First-principles data

Within PBEsol, tetragonal Co2HfSi2 (I4/mmm, tetragonal) ((100) in-plane biaxial strain of -1.5%) is found to have a λe-ph of 0.216 and a conduction-electron mean free path at 300 K of 10.28 nm.
cubic CaPt4Ag (F-43m, cubic) was studied in r2SCAN, where its λe-ph equals 0.417 and its conduction-electron mean free path at 300 K equals 6.008 nm.
Within r2SCAN, cubic In3Li (Pm-3m, cubic) (remark: doubtful: two programs disagree under PBEsol) is found to have a λe-ph of 0.675.
Within r2SCAN, orthorhombic Sr2NiP (Amm2, orthorhombic) (lattice parameters set to Ca2NiP values) is found to have a λe-ph of 0.394 and a conduction-electron mean free path at 300 K of 3.790 nm.